{"compound": "Sn2PdRh2", "space_group": "P4/mbm, tetragonal", "method": "r2SCAN meta-GGA", "σ_abs/V for a small spherical nanoparticle in water at λ = 400–700 nm [μm²/μm³]": 20, "σ_abs/V for a small spherical nanoparticle in water at λ = 700–1350 nm [μm²/μm³]": 8.0}